Simulation summary

[r2SCAN] YNi5Al7 (space group Imm2): E_f = -0.61 eV per atom
[r2SCAN+D3(BJ)] MgSnS3 (space group R-3): E_f = -1.01 eV per atom